Simulation summary

Boltzmann transport with scattering in proportion to the density of states (r2SCAN's bands fitted to HSE06's, with spin-orbit coupling) run on MoNbTiSb₂Te₅ (space group Cm), temperature: 600, bands: hse06, doping: 21 finished: Seebeck coefficient with 10²¹ electrons per cm³ at 600 K, with scattering in proportion to the density of states = -54 μV/K, Seebeck coefficient with 10²¹ holes per cm³ at 600 K, with scattering in proportion to the density of states = 42 μV/K